Task: estimate the r2SCAN+rVV10 result for Mg3In2I8 in C2/m.
Answer: electric field gradient (EFG) Vzz at indium nuclei -3.55 ×10²¹ V/m², In-site field-gradient asymmetry parameter 0.33, magnitude of e²qQ/h at the In site 66.3 MHz and highest nuclear quadrupole resonance frequency of indium 10.9 MHz

Task: estimate the r2SCAN+U result for SmMnO3 in Pnma (at 300 K).
Answer: frequency at which the normalised accumulated lattice thermal conductivity reaches 50% 66 1/cm and frequency at which the normalised accumulated lattice thermal conductivity reaches 90% 292 1/cm